{"compound": "Ni2Ge", "space_group": "P-62m", "system": "-2% equibiaxial strain in (0001)", "method": "PET-OMat-S (machine-learned potential)", "strain energy per atom [meV per atom]": 3.579, "average in-plane stress (σxx + σyy)/2 (tensile > 0) [GPa]": -1.909}
{"compound": "Sc3N2", "space_group": "P-3m1", "method": "DFT (r2SCAN)", "vibrational contribution to the free energy at 50 K [meV per atom]": 64, "vibrational contribution to the free energy at 100 K [meV per atom]": 63, "vibrational contribution to the free energy at 200 K [meV per atom]": 56, "vibrational contribution to the free energy at 298 K [meV per atom]": 42, "vibrational contribution to the free energy at 600 K [meV per atom]": -38, "vibrational contribution to the free energy at 1000 K [meV per atom]": -200}
{"compound": "Dy3WO6(BO3)", "space_group": "P63", "method": "DFT (r2SCAN)", "Miller's rule coefficient Δ [pm/V]": 0.014}
{"compound": "Hf5Ge3 on InAs(001)", "method": "r²SCAN with HSE06 band edges", "remark": "this method failed its lab check", "Schottky barrier height for electrons [eV]": -0.37, "Schottky barrier height for holes [eV]": 0.62}
{"compound": "Gd2MoO6", "space_group": "I-42m", "method": "DFT (r2SCAN)", "formation energy relative to the convex hull [meV per atom]": 77, "cohesive energy (E_coh) [eV per atom]": 6.48, "ρ_calc [g cm⁻³]": 6.33}
{"compound": "AlSb(100) (F-43m)/InAs(100) (F-43m) heterointerface, lattice match 3", "method": "r²SCAN+rVV10 with dielectric-dependent hybrid r²SCAN band edges", "remark": "this method missed its lab check", "electron barrier from InAs into AlSb [eV]": 1.54, "lab value": "the interface of AlSb with InAs: conduction band offset 1.35 eV (AlSb's edge is the higher, 300 K)"}
{"compound": "HfTe", "space_group": "I41md", "system": "[110]–[001] shear strain: +4.5%", "method": "TM", "strain energy per atom [meV per atom]": 7.621, "shearing stress [GPa]": 2.478}
{"compound": "IrCuGa4", "space_group": "P4/mmm", "method": "vdW-DF-cx", "ΔHf [eV per atom]": -0.1}